| crystal | symmetry | case | theory | first-shell Zn bond distance (max.) [Å] | change in cell volume [%] |
|---|---|---|---|---|---|
| Cu₄ZnCdGe₂S₂Se₆ | Cm | 4.5 GPa | HSE06 hybrid DFT | 2.473 | -5.886 |